First-principles data

At the BLYP+D3(BJ)+SOC level, SbAsP6 (space group R3) shows a lowest ω_opt(Γ) (< 0 if imaginary) of 65.90 cm^-1.